tetragonal In₃NiMn₂ (space group P4/mmm) was studied in WC (remark: another spin order may be lower), where its net moment per formula unit equals 5.88 μB.
orthorhombic Hf₂Sr₃O₇ (space group Cmc2₁) was studied in r2SCAN, where its net magnetic moment equals 0.00 μB per formula unit.
hexagonal MnNbB₄ (space group P6/mmm) was studied in r2SCAN, where its total magnetic moment per formula unit equals 2.80 μB.
Within r2SCAN, RaCu2S2 (space group I4/mmm) is found to have a total magnetic moment per formula unit of 0.00 μB.
Within r2SCAN+rVV10, MgCd4S5 (space group I-4m2) is found to have a magnetic moment per formula unit of 0.00 μB.
orthorhombic Pd₃Co₅Si₂Ge₂ (space group Pmm2) was studied in LDA (remark: another spin order may be lower), where its net magnetic moment equals 1.21 μB per formula unit.
Within r2SCAN, orthorhombic GeN (space group Cmc2₁) is found to have a net magnetic moment of 0.00 μB per formula unit.
Within PBEsol, tetragonal Bi₂CoFeCa (space group I4̄m2) (remark: another spin order may be lower) is found to have a net moment of 4.51 μB/formula unit.